{"compound": "Ca10Ti9H4O26", "space_group": "Pm", "method": "DFT (r2SCAN)", "elastic shear modulus [GPa]": 70, "elastic modulus (E) [GPa]": 179}
{"compound": "C4H11NO2S", "space_group": "Pmn21", "method": "r2SCAN+rVV10", "average partial charge on carbon by Bader partitioning [e]": -0.04, "average partial charge on hydrogen by Bader partitioning [e]": 0.12, "average partial charge on oxygen by Bader partitioning [e]": -1.40, "average partial charge on nitrogen by Bader partitioning [e]": -1.46, "average partial charge on sulfur by Bader partitioning [e]": 3.11}
{"compound": "Eu5B3O9Cl", "space_group": "C2221", "method": "DFT (r2SCAN)", "bulk/shear modulus ratio": 3.11, "speed of sound (longitudinal) [km/s]": 4.37, "vt [km/s]": 2.07, "mean sound velocity vm [km/s]": 2.33, "Debye temperature (ΘD) [K]": 285, "minimum lattice contribution to the thermal conductivity [W/(m K)]": 0.80}
{"compound": "GaHf3", "space_group": "Pm-3m", "method": "DFT (r2SCAN)", "interband ε2 at 3 eV": 16, "interband ε2 at 5 eV": 9.9}
{"compound": "Sn2PdNi", "space_group": "P21/m", "method": "r2SCAN, intrinsic part, bands filled at 300 K", "unconventional spin Hall conductivity (r²SCAN, spin polarisation along the spin flow) [ħ/e S/cm]": 82, "spin Hall conductivity σSH from the r2SCAN meta-GGA [ħ/e S/cm]": 175}
{"compound": "Al3Cu2NiEr3", "space_group": "P-62m", "method": "DFT (r2SCAN)", "mass density [g/cm3]": 7.82, "signed distance to the hull of all other phases (positive above) [meV per atom]": 0, "DOS at the Fermi level [per eV per atom]": 0.66}
{"compound": "LiSb2F7", "space_group": "Pnma", "method": "r2SCAN+rVV10 shifted to the HSE06 gap", "long-wavelength limit of the optical refractive index n∞": 1.66, "electronic part of the relative permittivity (εel)": 2.75, "index of refraction at 589 nm": 1.68, "birefringence in the long-wavelength limit": 0.092, "birefringence at a wavelength of 589 nm": 0.104, "Vd": 37}
{"compound": "Mg2ScSbO6", "space_group": "R3", "system": "electrons", "method": "HSE06 + spin-orbit coupling", "600 K Seebeck coefficient when doped to 1e+18 carriers per cubic centimeter [μV K⁻¹]": -493, "600 K Seebeck coefficient when doped to 1e+19 carriers per cubic centimeter [μV K⁻¹]": -298, "600 K Seebeck coefficient when doped to 1e+20 carriers per cubic centimeter [μV K⁻¹]": -127, "600 K Seebeck coefficient when doped to 1e+21 carriers per cubic centimeter [μV K⁻¹]": -79}